Computed values

We ran r2SCAN on Cu5In7La (Imm2, orthorhombic) and found that its electrons per atom (filled shells, La 5d) is 2.6, its band centre from the Fermi level (filled shells, La 5d) is -2.49 eV, its electrons per atom (filled shells, La 4f) is 0.2, its band centre from the Fermi level (filled shells, La 4f) is -1.56 eV, its electrons per atom (filled shells, Cu 3d) is 9.7 and its band centre from the Fermi level (filled shells, Cu 3d) is -3.32 eV.

We ran r2SCAN+rVV10 on BrClOSr2 (C2/m, monoclinic) and found that its electrons per atom (filled shells, O 2p) is 5.4, its band centre from the valence band top (filled shells, O 2p) is -0.34 eV, its electrons per atom (filled shells, Br 4p) is 5.7, its band centre from the valence band top (filled shells, Br 4p) is -2.33 eV, its electrons per atom (filled shells, Cl 3p) is 5.8 and its band centre from the valence band top (filled shells, Cl 3p) is -2.68 eV.

When InNSc2V (P4/mmm, tetragonal) is calculated with r2SCAN, the electrons per atom (filled shells, In 5p) is 2.8, the band centre from the Fermi level (filled shells, In 5p) is -2.11 eV, the electrons per atom (filled shells, N 2p) is 4.3 and the band centre from the Fermi level (filled shells, N 2p) is -4.49 eV.

When As2Ca2Pd (C2/m, monoclinic) is calculated with r2SCAN, the electrons per atom (filled shells, Pd 4d) is 9.5, the band centre from the Fermi level (filled shells, Pd 4d) is -3.62 eV, the electrons per atom (filled shells, As 4s) is 1.7, the band centre from the Fermi level (filled shells, As 4s) is -11.69 eV, the electrons per atom (filled shells, As 4p) is 4.3 and the band centre from the Fermi level (filled shells, As 4p) is -3.62 eV.

When CsF6K2Rb3 (C2/m, monoclinic) is calculated with r2SCAN, the electrons per atom (filled shells, F 2p) is 5.8 and the band centre from the valence band top (filled shells, F 2p) is -0.44 eV.

We ran r2SCAN+U on Ag7CoF12 (P-1) and found that its electrons per atom (filled shells, Ag 4d) is 9.7, its band centre from the valence band top (filled shells, Ag 4d) is -1.66 eV, its electrons per atom (filled shells, Co 3d) is 6.7, its band centre from the valence band top (filled shells, Co 3d) is -5.60 eV, its electrons per atom (filled shells, F 2p) is 5.7 and its band centre from the valence band top (filled shells, F 2p) is -4.05 eV.

When Ti2VMo (F-43m) is calculated with r2SCAN, the electrons per atom (filled shells, Ti 3d) is 2.9, the band centre from the Fermi level (filled shells, Ti 3d) is -1.45 eV, the electrons per atom (filled shells, V 3d) is 3.9, the band centre from the Fermi level (filled shells, V 3d) is -1.56 eV, the electrons per atom (filled shells, Mo 4d) is 5.5 and the band centre from the Fermi level (filled shells, Mo 4d) is -1.85 eV.

We ran r2SCAN on CaLaPdPt (F-43m, cubic) and found that its electrons per atom (filled shells, Pt 5d) is 9.2 and its band centre from the Fermi level (filled shells, Pt 5d) is -3.18 eV.

We ran r2SCAN+rVV10 on C16H19OP (Pc, monoclinic) and found that its electrons per atom (filled shells, C 2p) is 3.0, its band centre from the valence band top (filled shells, C 2p) is -3.67 eV, its electrons per atom (filled shells, H 1s) is 0.7, its band centre from the valence band top (filled shells, H 1s) is -4.47 eV, its electrons per atom (filled shells, P 3p) is 1.8 and its band centre from the valence band top (filled shells, P 3p) is -4.40 eV.

When Ge3Pt4Si (Pm, monoclinic) is calculated with r2SCAN, the electrons per atom (filled shells, Si 3p) is 2.7 and the band centre from the Fermi level (filled shells, Si 3p) is -5.08 eV.

We ran r2SCAN on Sr3In3Al2 (C2/m) and found that its electrons per atom (filled shells, In 5s) is 1.4, its band centre from the Fermi level (filled shells, In 5s) is -5.16 eV, its electrons per atom (filled shells, In 5p) is 2.5, its band centre from the Fermi level (filled shells, In 5p) is -1.84 eV, its electrons per atom (filled shells, Al 3p) is 2.4 and its band centre from the Fermi level (filled shells, Al 3p) is -2.59 eV.

When Ba5SrAg3 (C2/m) is calculated with r2SCAN, the electrons per atom (filled shells, Ba 5p) is 6.0, the band centre from the Fermi level (filled shells, Ba 5p) is -14.69 eV, the electrons per atom (filled shells, Ag 4d) is 9.9 and the band centre from the Fermi level (filled shells, Ag 4d) is -5.03 eV.

When AgAlZn14 (Amm2, orthorhombic) is calculated with r2SCAN, the electrons per atom (filled shells, Ag 4d) is 9.8, the band centre from the Fermi level (filled shells, Ag 4d) is -5.91 eV, the electrons per atom (filled shells, Zn 3d) is 10, the band centre from the Fermi level (filled shells, Zn 3d) is -7.95 eV, the electrons per atom (filled shells, Al 3p) is 3.4 and the band centre from the Fermi level (filled shells, Al 3p) is -4.09 eV.

When AuRhBr4 (C2/c) is calculated with r2SCAN+rVV10, the electrons per atom (filled shells, Au 5d) is 9.6, the band centre from the valence band top (filled shells, Au 5d) is -2.07 eV, the electrons per atom (filled shells, Rh 4d) is 7.8, the band centre from the valence band top (filled shells, Rh 4d) is -2.03 eV, the electrons per atom (filled shells, Br 4p) is 5.2 and the band centre from the valence band top (filled shells, Br 4p) is -2.74 eV.

We ran r2SCAN on TmMn4Al8 (I4/mmm) and found that its electrons per atom (filled shells, Tm 5d) is 2.4, its band centre from the Fermi level (filled shells, Tm 5d) is -2.54 eV, its electrons per atom (filled shells, Mn 3d) is 5.9, its band centre from the Fermi level (filled shells, Mn 3d) is -2.38 eV, its electrons per atom (filled shells, Al 3p) is 2.3 and its band centre from the Fermi level (filled shells, Al 3p) is -3.68 eV.

We ran r2SCAN on Nb4V2Ga3N3 (C2/c) and found that its electrons per atom (filled shells, Ga 4p) is 2.2, its band centre from the Fermi level (filled shells, Ga 4p) is -3.40 eV, its electrons per atom (filled shells, N 2p) is 4.0 and its band centre from the Fermi level (filled shells, N 2p) is -6.50 eV.

When Ge2Ni4Sc2Si2Zr (Immm, orthorhombic) is calculated with r2SCAN, the electrons per atom (filled shells, Sc 3d) is 2.0, the band centre from the Fermi level (filled shells, Sc 3d) is -2.37 eV, the electrons per atom (filled shells, Zr 4d) is 3.2, the band centre from the Fermi level (filled shells, Zr 4d) is -2.44 eV, the electrons per atom (filled shells, Ni 3d) is 8.9 and the band centre from the Fermi level (filled shells, Ni 3d) is -2.25 eV.

When Au11CuSr (C2/m, monoclinic) is calculated with r2SCAN, the electrons per atom (filled shells, Cu 3d) is 9.8, the band centre from the Fermi level (filled shells, Cu 3d) is -2.46 eV, the electrons per atom (filled shells, Au 5d) is 9.8 and the band centre from the Fermi level (filled shells, Au 5d) is -4.30 eV.

When B4CoU (Pbam, orthorhombic) is calculated with r2SCAN, the electrons per atom (filled shells, U 6d) is 2.7, the band centre from the Fermi level (filled shells, U 6d) is -4.71 eV, the electrons per atom (filled shells, U 5f) is 2.8, the band centre from the Fermi level (filled shells, U 5f) is -1.17 eV, the electrons per atom (filled shells, Co 3d) is 7.6 and the band centre from the Fermi level (filled shells, Co 3d) is -2.74 eV.

When Cl3Cs3O8S2Sn2 (C2/m, monoclinic) is calculated with r2SCAN, the electrons per atom (filled shells, S 3p) is 1.2, the band centre from the valence band top (filled shells, S 3p) is -7.14 eV, the electrons per atom (filled shells, Cl 3p) is 5.6, the band centre from the valence band top (filled shells, Cl 3p) is -2.14 eV, the electrons per atom (filled shells, O 2p) is 4.9 and the band centre from the valence band top (filled shells, O 2p) is -3.94 eV.

We ran r2SCAN on AgGe3La2Pd4 (P-4m2, tetragonal) and found that its electrons per atom (filled shells, La 5d) is 2.0, its band centre from the Fermi level (filled shells, La 5d) is -2.45 eV, its electrons per atom (filled shells, La 4f) is 0.2, its band centre from the Fermi level (filled shells, La 4f) is -1.95 eV, its electrons per atom (filled shells, Pd 4d) is 9.3 and its band centre from the Fermi level (filled shells, Pd 4d) is -3.40 eV.

We ran r2SCAN on GeLaZr (I4/mmm, tetragonal) and found that its electrons per atom (filled shells, Ge 4s) is 1.4, its band centre from the Fermi level (filled shells, Ge 4s) is -8.16 eV, its electrons per atom (filled shells, Ge 4p) is 3.1 and its band centre from the Fermi level (filled shells, Ge 4p) is -2.00 eV.

When BaPb5Te6 (C2/m, monoclinic) is calculated with r2SCAN+rVV10, the electrons per atom (filled shells, Ba 5p) is 6.0, the band centre from the valence band top (filled shells, Ba 5p) is -12.95 eV, the electrons per atom (filled shells, Pb 6s) is 2.0, the band centre from the valence band top (filled shells, Pb 6s) is -7.30 eV, the electrons per atom (filled shells, Pb 6p) is 1.8 and the electrons per atom (filled shells, Te 5s) is 1.8.

When LaO6Sr2Ta (P21/c, monoclinic) is calculated with r2SCAN, the electrons per atom (filled shells, La 5d) is 1.2, the band centre from the valence band top (filled shells, La 5d) is -2.17 eV, the electrons per atom (filled shells, La 4f) is 0.3, the band centre from the valence band top (filled shells, La 4f) is -1.13 eV, the electrons per atom (filled shells, Ta 5d) is 2.3 and the band centre from the valence band top (filled shells, Ta 5d) is -3.04 eV.